B3As2P in Cc, interstitial H
functional: the study of a defect (r²SCAN, against HSE06's band edges)
defect formation enthalpy at mid-gap EF under the growth conditions most favourable to the defect: 2.95 eV

monoclinic Sb2Te3 in C2/m, H interstitial (H(i))
functional: the study of a defect (r²SCAN+rVV10, against HSE06's band edges)
defect formation enthalpy at mid-gap EF under the growth conditions most favourable to the defect: 1.22 eV

monoclinic ordered Ga0.75Al0.25N in Cm, Fe-for-Ga substitution (FeGa)
functional: the study of a defect (r²SCAN, against HSE06's band edges)
defect formation enthalpy at mid-gap EF under the growth conditions most favourable to the defect: 1.42 eV

cubic Sr2AlNbO6 in Fm-3m, Co interstitial (Co(i))
functional: the study of a defect (r²SCAN, against HSE06's band edges, with one trapped carrier's self-interaction removed)
defect formation enthalpy at mid-gap EF under the growth conditions most favourable to the defect: 3.37 eV
E_f(Co_i) at EF = E_VBM + Eg/2 with μ_Co at its elemental value: 3.37 eV

monoclinic ordered CdGeAs0.5P1.5 in C2, Ge antisite on the As site (GeAs)
functional: the study of a defect (r²SCAN, against HSE06's band edges)
defect formation enthalpy at mid-gap EF under the growth conditions most favourable to the defect: 0.83 eV
E_form (lowest-energy defect site, midgap EF, growth conditions favouring the defect): 0.83 eV

triclinic ordered Sb2Se2.25S0.75 in P-1, Ag interstitial (Ag(i))
functional: the study of a defect (r²SCAN+rVV10, against HSE06's band edges)
defect formation enthalpy at mid-gap EF under the growth conditions most favourable to the defect: 0.49 eV
interstitial formation energy at mid-gap (elemental reference): 0.49 eV

tetragonal Ga4SnSb2Te in I-42m, Cd interstitial (Cd(i))
functional: the study of a defect (r²SCAN+rVV10, against HSE06's band edges)
defect formation enthalpy at mid-gap EF under the growth conditions most favourable to the defect: 2.26 eV
interstitial formation energy at mid-gap (elemental reference): 2.06 eV

trigonal ordered MgTe0.25Se0.75 in P-3m1, H interstitial (H(i))
functional: the study of a defect (r²SCAN+rVV10, against HSE06's band edges)
defect formation enthalpy at mid-gap EF under the growth conditions most favourable to the defect: 2.23 eV

tetragonal ZnBeTe2 in I-42d, As-for-Te substitution (AsTe)
functional: the study of a defect (r²SCAN, against HSE06's band edges)
defect formation enthalpy at mid-gap EF under the growth conditions most favourable to the defect: -0.15 eV

SrAgCuTe2 in Pnma, interstitial H
functional: the study of a defect (r²SCAN, against HSE06's band edges)
defect formation enthalpy at mid-gap EF under the growth conditions most favourable to the defect: 1.66 eV

Ca2AlTaO6 in R3, interstitial Cu
functional: the study of a defect (r²SCAN, against HSE06's band edges)
defect formation enthalpy at mid-gap EF under the growth conditions most favourable to the defect: 1.92 eV
E_f(Cu_i) at EF = E_VBM + Eg/2 with μ_Cu at its elemental value: 1.92 eV

Sm2MgPdO6 in P21/c, V on Pd's site
functional: the study of a defect (r²SCAN, against HSE06's band edges)
defect formation enthalpy at mid-gap EF under the growth conditions most favourable to the defect: 0.57 eV

monoclinic ordered ZnBeSe0.5S1.5 in P21, Li-for-Be substitution (LiBe)
functional: the study of a defect (r²SCAN+rVV10, against HSE06's band edges, with one trapped carrier's self-interaction removed)
defect formation enthalpy at mid-gap EF under the growth conditions most favourable to the defect: -0.48 eV

P4O6 in P21/m, F on O's site
functional: the study of a defect (r²SCAN+rVV10, against HSE06's band edges)
defect formation enthalpy at mid-gap EF under the growth conditions most favourable to the defect: 0.85 eV